Computed values

Within r²SCAN+U and HSE06, CoCaLiF6 in C2/c (remark: has imaginary modes) is found to have an electronic permittivity of 2.26, a refractive index of 1.50, a birefringence of 0.022, a reflectance below the gap of 0.041, an electronic polarisability of 7.74 Å³ per formula unit and a highest polar longitudinal frequency of 615 cm-1.

RbLaSiC4N8 in I-4 was studied in HSE, where its electronic permittivity equals 2.98, its refractive index equals 1.73, its birefringence equals 0.196, its reflectance below the gap equals 0.071 and its electronic polarisability equals 23.6 Å³ per formula unit.

weberite-type La3TaO7 in Cmcm was studied in r²SCAN (remark: has imaginary modes), where its electronic permittivity equals 4.48, its refractive index equals 2.12, its birefringence equals 0.024, its reflectance below the gap equals 0.128, its electronic polarisability equals 21.2 Å³ per formula unit and its highest polar longitudinal frequency equals 682 cm-1.

Within r²SCAN, chalcopyrite-type NaPN2 is found to have an electronic permittivity of 3.78, an ionic permittivity of 5.55, a refractive index of 1.94, a birefringence of 0.015, a reflectance below the gap of 0.103 and an electronic polarisability of 4.93 Å³ per formula unit.

PaIn2HgBr6 in C2 was studied in r²SCAN+rVV10 shifted to the HSE06 gap, where its electronic permittivity equals 21.6, its birefringence at long wavelengths equals 5.148, its birefringence at 589 nm equals 2.055, its onset of direct absorption at 1 per μm equals 0.60 eV and its computed onset above band gap equals 0.07 eV.

Within HSE, TiNdO3 in Pnma is found to have an electronic permittivity of 4.97, a refractive index of 2.23, a birefringence of 0.044, a reflectance below the gap of 0.145 and an electronic polarisability of 8.40 Å³ per formula unit.

Ru2Ba5O10 in P6_3/mmc was studied in PBEsol+U (remark: has imaginary modes), where its electronic permittivity equals 5.85, its refractive index equals 2.42, its birefringence equals 0.264, its reflectance below the gap equals 0.172, its electronic polarisability equals 39.6 Å³ per formula unit and its highest polar longitudinal frequency equals 723 cm-1.

Ge(PO4)F in Pnma was studied in r²SCAN, where its electronic permittivity equals 2.78, its ionic permittivity equals 4.65, its refractive index equals 1.67, its birefringence equals 0.073, its reflectance below the gap equals 0.063 and its electronic polarisability equals 6.81 Å³ per formula unit.

Nd5As2O10Cl in C2/m was studied in r²SCAN, where its electronic permittivity equals 4.09, its ionic permittivity equals 17.8, its refractive index equals 2.02, its birefringence equals 0.087, its reflectance below the gap equals 0.114 and its electronic polarisability equals 34.9 Å³ per formula unit.

ScCu2KB2S6 in P-3 was studied in HSE, where its electronic permittivity equals 4.59, its lowest optical vibration at Γ equals 53 cm⁻¹ and its highest vibration at Γ, with the longitudinal shift equals 886 cm⁻¹.

K2Co3V2O10H2 in C2/m was studied in r²SCAN+U and HSE06, where its electronic permittivity equals 3.50, its ionic permittivity equals 4.72, its refractive index equals 1.87, its birefringence equals 0.054, its reflectance below the gap equals 0.092 and its electronic polarisability equals 24.9 Å³ per formula unit.